DFT results

Formula  Symmetry  Method  Result
Pt3AgZn6 intermetallic  P21/m, #11  DFT (r2SCAN)  energy above the convex hull 67 meV atom⁻¹; cohesive energy of the solid 3.27 eV/atom; DOS(E_F) 0.29 per eV per atom; γ_bare 6.7 mJ/(mol K²); ρ_calc 12.49 g/cm³; E_form (SOC) -0.372 eV/atom
Sc2Nb3Ge4  Pnma  DFT (r2SCAN)  energy above the convex hull 0.0 meV atom⁻¹; cohesive energy of the solid 5.55 eV/atom; DOS(E_F) 0.33 per eV per atom; γ_bare 7.02 mJ/(mol K²); ρ_calc 6.90 g/cm³
Sc6Ni16Al7 intermetallic  Fm-3m, #225  DFT (r2SCAN)  energy above the convex hull 0.0 meV atom⁻¹; cohesive energy of the solid 4.87 eV/atom; DOS(E_F) 0.75 per eV per atom; γ_bare 51.0 mJ/(mol K²); ρ_calc 5.91 g/cm³
La3AuSn3  C2/m  DFT (r2SCAN)  energy above the convex hull 27 meV atom⁻¹; cohesive energy of the solid 4.48 eV/atom; DOS(E_F) 0.46 per eV per atom; γ_bare 7.56 mJ/(mol K²); ρ_calc 7.82 g/cm³; E_form (SOC) -0.917 eV/atom
silver gold telluride AgAuTe2  Immm, #71  r2SCAN+rVV10  energy above the convex hull 52 meV atom⁻¹; cohesive energy of the solid 3.03 eV/atom; DOS(E_F) 0.28 per eV per atom; γ_bare 2.64 mJ/(mol K²); ρ_calc 8.81 g/cm³; E_form (SOC) -0.027 eV/atom
CaMgAg2Al2 intermetallic  P-3m1, #164  DFT (r2SCAN)  energy above the convex hull 69 meV atom⁻¹; cohesive energy of the solid 3.01 eV/atom; DOS(E_F) 0.38 per eV per atom; γ_bare 5.34 mJ/(mol K²); ρ_calc 4.42 g/cm³
lithium tantalum hydride LiTaH4  P4/mmm, #123  DFT (r2SCAN)  energy above the convex hull 0.0 meV atom⁻¹; cohesive energy of the solid 3.42 eV/atom; DOS(E_F) 0.06 per eV per atom; γ_bare 0.78 mJ/(mol K²); ρ_calc 7.11 g/cm³; E_form (SOC) -0.276 eV/atom
magnesium iridium arsenide MgIrAs  P-62m, #189  DFT (r2SCAN)  energy above the convex hull 80 meV atom⁻¹; cohesive energy of the solid 4.38 eV/atom; DOS(E_F) 0.22 per eV per atom; γ_bare 1.59 mJ/(mol K²); ρ_calc 10.05 g/cm³; E_form (SOC) -0.470 eV/atom